BaSr₂CaPt in P4/mmm | PBEsol (remark: doubtful) | Drude plasma energy (in the basal plane): 2.526 eV | Drude plasma energy (along c): 2.928 eV | resistivity times mean free path, ρλ (in the basal plane): 33.22 10⁻¹⁶ Ω m² | resistivity times mean free path, ρλ (along c): 24.87 10⁻¹⁶ Ω m²